Calculated properties

Within PET-OMat-S (machine-learned potential), Ru2CuAl3 (P4/mmm) is found to have a unit cell volume of 81.06 Å³, a number of formula units Z of 1 and a volume per atom of 13.51 Å³.
Gd2CN2O2 (P-3m1) was studied in PBEsol, where its unit cell volume equals 99.57 Å³ and its number of atoms in the cell equals 7.
NdNiIn4 (Cmcm) was studied in PBE, where its unit cell volume (24 atoms) equals 550.8 Å³.
Within PBEsol, SnSi5 (I-4m2) is found to have a unit cell volume of 265.6 Å³ and a number of atoms in the cell of 12.
rock-salt indium(III) antimonide was studied in revPBE+D3(BJ), where its unit cell volume equals 220.0 Å³ and its number of formula units Z equals 4.
AuSb (I4/mmm) was studied in PBEsol, where its unit cell volume equals 181.2 Å³ and its number of atoms in the cell equals 8.
Within PBEsol, Mo4Al3 (I4/mmm) is found to have a unit cell volume of 211.3 Å³, a number of atoms in the cell of 14 and a volume per atom of 15.09 Å³.
Within PW91, CuBiPCl (Pmn2_1) is found to have a unit cell volume of 194.2 Å³ and a number of formula units Z of 2.
SrTi2H6 (I4_1md) was studied in r²SCAN, where its unit cell volume equals 343.8 Å³, its number of atoms in the cell equals 36 and its volume per atom equals 9.550 Å³.
Li2BaPH (Cmcm) was studied in SevenNet-0 (machine-learned potential), where its unit cell volume equals 369.5 Å³ and its number of formula units Z equals 4.
Within r²SCAN, HfTa3W4 (P4/mmm) is found to have a unit cell volume (Z = 1) of 137.4 Å³ and a volume per atom of 17.18 Å³.
Within r²SCAN, Fe2Ni (Fd-3m) is found to have a unit cell volume of 287.8 Å³ and a number of atoms in the cell of 24.
Within PET-OMat-S (machine-learned potential), MnZnF4 (P-1) (remark: not the ground state) is found to have a unit cell volume of 306.4 Å³ and a number of formula units Z of 4.
Within HSE06, LaPt4Ag (F-43m) is found to have a unit cell volume (24 atoms) of 442.9 Å³.
Mn5B2P (I4/mcm) was studied in PBE, where its unit cell volume equals 311.4 Å³, its number of atoms in the cell equals 32 and its volume per atom equals 9.730 Å³.
Within LAK, NaMgAs (P4/nmm) is found to have a unit cell volume of 136.5 Å³ and a number of formula units Z of 2.
Within rev-vdW-DF2, Pt2B (Pnnm) is found to have a unit cell volume (6 atoms) of 78.96 Å³.
Pb8PtO8 (P-4m2) was studied in r²SCAN+rVV10, where its unit cell volume equals 379.3 Å³ and its number of atoms in the cell equals 17.
NiTeSe (P3m1) was studied in PET-OMat-S (machine-learned potential), where its unit cell volume (Z = 1) equals 61.24 Å³ and its volume per atom equals 20.41 Å³.
Co2IrSi6 (P-3m1) was studied in r²SCAN, where its unit cell volume equals 120.5 Å³ and its number of formula units Z equals 1.
Within r²SCAN+D3(BJ), LuAlCl6 (C2) is found to have a unit cell volume (Z = 2) of 405.3 Å³ and a volume per atom of 25.33 Å³.
TaNbGe (Fmmm) was studied in HISS+SOC, where its unit cell volume equals 399.6 Å³, its number of atoms in the cell equals 24 and its volume per atom equals 16.65 Å³.
Y2Zn6Sn (P-3m1) was studied in r²SCAN, where its unit cell volume equals 167.5 Å³ and its number of atoms in the cell equals 9.
Mo2GeB2 (Pmmn) was studied in r²SCAN, where its unit cell volume equals 112.2 Å³, its number of formula units Z equals 2 and its volume per atom equals 11.22 Å³.